tetragonal B₂Ta₃ (P4/mbm), dilute Ir impurity by r²SCAN -> heat of solution of Ir -0.19 eV, heat of solution of Ir at saturation 1.46 eV, change of volume by one atom of Ir -4.1 Å³